r2SCAN gives FeO₆SnSr₂ (No. 225) a mean-field transition temperature TMF of 466 K, a Weiss temperature of 466 K and an energy span of the magnon dispersion of 90 meV.